Computed values

Crystal, Symmetry, Functional, Voigt–Reuss–Hill shear modulus [GPa], Young's modulus E in the Hill approximation [GPa], C11 [GPa], C12 [GPa], C13 [GPa], C33 [GPa]
CsAg2TlSe2, P-3m1, PET-OMat-S (machine-learned potential), 13.57, 35.27, 63.56, 32.04, 16.58, 31.31